First-principles data

Crystal  Space group  Functional  Result
trigonal In$_2$CuAg$_2$Pd  P3m1, No. 156  SOGGA  unit cell volume (Z = 1) 99.51 Å³
CsCl-type GaRu  -  PBE0  unit cell volume (Z = 1) 26.82 Å³
rhombohedral rhodium(III) oxide  R-3c, No. 167  r²SCANh  unit cell volume (hexagonal axes, 30 atoms) 313.8 Å³
In3Se  R-3m  r2SCAN  unit cell volume (hexagonal axes) 321.2 Å³; number of atoms in the cell 12
Sr2TiNbO6  I4/m  r2SCAN  unit cell volume 250.2 Å³; number of formula units Z 2; volume per atom 12.51 Å³
MoGeSb  P4/nmm  PBEsol  unit cell volume (Z = 2) 107.6 Å³
LuTi2N2  Immm  r2SCAN  unit cell volume 131.1 Å³; number of atoms in the cell 10
ScInAl2N4  R3m  RPBE  unit cell volume (hexagonal axes) 253.9 Å³; number of formula units Z 3
tetragonal In$_5$Li$_2$As$_3$Te$_4$  I-4m2, No. 119  r²SCAN+rVV10  unit cell volume (28 atoms) 853.4 Å³
ZnCdGe2As4  I-4  PBE  unit cell volume 400.2 Å³; number of formula units Z 2
orthorhombic BeLu$_2$O$_4$  Pnma, No. 62  r2SCAN  unit cell volume (Z = 4) 345.0 Å³
tetragonal InBiO$_2$Se  I4mm, No. 107  PBE  unit cell volume (10 atoms) 181.9 Å³
monoclinic Al$_6$As$_2$PSb$_3$  Cm, No. 8  PBE+D3(BJ)  unit cell volume 609.0 Å³; number of atoms in the cell 24; volume per atom 25.38 Å³
wurtzite indium antimonide  -  RPBE  unit cell volume 151.5 Å³; number of formula units Z 2; volume per atom 37.88 Å³
monoclinic tungsten dioxide  -  B3LYP  unit cell volume (12 atoms) 135.7 Å³
tetragonal RuSr$_3$O$_5$  P4/mbm, No. 127  r2SCAN  unit cell volume 263.5 Å³; number of formula units Z 2
rosiaite-type nickel antimonate  P-31m, No. 162  r2SCAN  unit cell volume 102.4 Å³; number of atoms in the cell 9; volume per atom 11.38 Å³
InAl4P4As  I-4  LDA  unit cell volume 426.5 Å³; number of atoms in the cell 20
rhombohedral YLiOSe  R3m, No. 160  PBEsol  unit cell volume (hexagonal axes, 12 atoms) 202.4 Å³; volume per atom 16.86 Å³
rhombohedral Pb$_2$CaAs$_2$  R-3m, No. 166  r²SCAN+rVV10  unit cell volume (hexagonal axes, Z = 3) 426.3 Å³; volume per atom 28.42 Å³
Cs3Bi2I6Cl3  P-3m1  r²SCAN+rVV10  unit cell volume (Z = 1) 585.2 Å³; volume per atom 41.80 Å³
monoclinic GeSi$_3$O$_8$  C2, No. 5  PBEsol  unit cell volume 354.6 Å³; number of formula units Z 2
trigonal MgB$_2$Br$_8$  P-3m1, No. 164  PBEsol+D3  unit cell volume 316.0 Å³; number of formula units Z 1
Bi2Si2O7  C2/m  HSE06  unit cell volume 306.5 Å³; number of atoms in the cell 22
B20 AlPt  P2$_1$3, No. 198  PBEsol  unit cell volume (8 atoms) 115.4 Å³
hexagonal AlFe$_3$Zr$_2$  P6$_3$/mmc, No. 194  r2SCAN  unit cell volume (12 atoms) 183.1 Å³; volume per atom 15.26 Å³
cubic AlRhTiMg  F-43m, No. 216  PBEsol  unit cell volume 238.8 Å³; number of formula units Z 4; volume per atom 14.93 Å³
trigonal Au$_2$Nb$_2$C  P-3m1, No. 164  r2SCAN  unit cell volume 155.9 Å³; number of atoms in the cell 10
monoclinic Pt$_2$NiCo$_6$Ti$_3$  C2/m, No. 12  MACE-MPA-0 (machine-learned potential)  unit cell volume (24 atoms) 302.7 Å³
CaMg3O12  C2  PBEsol  unit cell volume (32 atoms) 319.3 Å³
ZrTiMo2Ge2  Pmn21  r2SCAN  unit cell volume 200.0 Å³; number of formula units Z 2; volume per atom 16.67 Å³
tetragonal Al$_8$Y$_3$La  I-42d, No. 122  PBE  unit cell volume (Z = 4) 1004 Å³; volume per atom 20.91 Å³